InAl3B2N6 [P3m1] was studied in PET-MAD-S 1.6 (machine-learned potential), where its cell volume equals 116.3 Å³, its number of atoms in the cell equals 12 and its volume per atom equals 9.692 Å³.
NpCo2 [R3m] was studied in DFT-r2SCAN, where its unit-cell volume (hexagonal axes, Z = 6) equals 267.7 Å³.
Sc3OsC4 [Immm] was studied in DFT-PBEsol, where its unit cell volume equals 180.5 Å³, its number of formula units Z equals 2 and its volume per atom equals 11.28 Å³.
Within DFT-r2SCAN, RbAlSiO4 [P63] is found to have a conventional cell volume (14 atoms) of 212.0 Å³.
CsVAs2S7 [C2] was studied in DFT-HSE06, where its unit cell volume (Z = 2) equals 630.6 Å³ and its volume per atom equals 28.66 Å³.
Within DFT-r2SCAN, Gd2NbO5 [Pnma] is found to have a volume of the conventional unit cell (Z = 4) of 464.0 Å³.
Within DFT-PBEsol, Co3Cu [Pmmn] is found to have a cell volume of 85.08 Å³, a number of atoms in the cell of 8 and a volume per atom of 10.63 Å³.
AgCoF5 [C2/c] was studied in DFT-r2SCAN, where its volume of the conventional unit cell (Z = 4) equals 378.3 Å³.
Within DFT-PBEsol, CsVP2S7 [C2] is found to have a volume of the unit cell (22 atoms) of 548.2 Å³ and a volume per atom of 24.92 Å³.
Within DFT-r2SCAN, Na2H6SeSO10 [P1] is found to have a unit cell volume of 221.6 Å³ and a number of atoms in the cell of 20.
Within r2SCAN+rVV10, RhAu2Bi8 [C2/m] is found to have a unit cell volume (Z = 2) of 631.4 Å³.
Within r2SCAN+rVV10, La4SbTe3 [I4/mmm] is found to have a unit cell volume of 543.8 Å³ and a number of atoms in the cell of 16.
Within DFT-PBEsol, HgBe4SSe4 [R3m] is found to have a unit-cell volume (hexagonal axes) of 548.6 Å³ and a number of atoms in the cell of 30.
Within rev-vdW-DF2, LiBa2Ca2N3 [P3m1] is found to have a conventional cell volume of 167.9 Å³, a number of formula units Z of 1 and a volume per atom of 20.99 Å³.
Within DFT (LDA), WC-type ZrSe [P-6m2] is found to have a volume of the unit cell of 38.25 Å³, a number of atoms in the cell of 2 and a volume per atom of 19.12 Å³.
Within DFT (LDA), Li2ZnSi [F-43m] is found to have a unit cell volume of 203.5 Å³ and a number of atoms in the cell of 16.
Within DFT-PBE, Zr2SnGeSi2N8 [Pm] is found to have a unit-cell volume of 195.0 Å³ and a number of formula units Z of 1.
BaSr4Zn [P4/mmm] was studied in DFT-r2SCAN, where its unit cell volume (6 atoms) equals 288.5 Å³.
Within optB88-vdW, rock-salt RbH [Fm-3m] is found to have a unit cell volume (Z = 4) of 211.8 Å³.
CaNiSi2 [Cmcm] was studied in DFT-r2SCAN, where its cell volume (16 atoms) equals 266.7 Å³.
Zr5Os [C2/m] was studied in DFT-r2SCAN, where its unit cell volume (12 atoms) equals 254.9 Å³ and its volume per atom equals 21.24 Å³.
Mn3AlC [Pm-3m] was studied in DFT-PBEsol, where its volume of the unit cell (5 atoms) equals 53.06 Å³.
Pt2CuGa [P4/mmm] was studied in DFT-r2SCAN, where its unit cell volume (Z = 1) equals 55.98 Å³.
Within r2SCAN+D3(BJ), Al4HfTiO10 [Amm2] is found to have a volume of the unit cell of 336.2 Å³, a number of atoms in the cell of 32 and a volume per atom of 10.51 Å³.
Y3Al4C5 [P3m1] was studied in DFT-r2SCAN, where its volume of the conventional unit cell (Z = 1) equals 172.3 Å³.
SrCaIr2In8 [Pmm2] was studied in DFT-PBEsol, where its unit cell volume equals 277.8 Å³ and its number of atoms in the cell equals 12.
InSc3O6 [R3] was studied in PET-OMAD-S+D3(BJ) (machine-learned potential), where its conventional cell volume (hexagonal axes, Z = 3) equals 348.7 Å³.
FeNi15Sb4 [P21/m] was studied in DFT-r2SCAN, where its unit-cell volume (Z = 2) equals 488.8 Å³.
Sr2BiBr [R-3m] was studied in PET-OMat-S (machine-learned potential), where its cell volume V (hexagonal axes) equals 467.0 Å³ and its number of atoms in the cell equals 12.
Within DFT-r2SCAN, half-Heusler LiInGe is found to have a volume of the conventional unit cell (Z = 4) of 252.2 Å³.
Within r2SCAN+rVV10, AgI3 [Immm] is found to have a volume of the conventional unit cell of 281.5 Å³, a number of atoms in the cell of 8 and a volume per atom of 35.19 Å³.
half-Heusler NbRuSb was studied in optB86b-vdW, where its unit cell volume (Z = 4) equals 233.5 Å³.